Simulation summary

According to r2SCAN, the Ni₂Rh₃Y₅(101̄7) surface [No. 166] has a specific surface energy of 1.31 J/m2.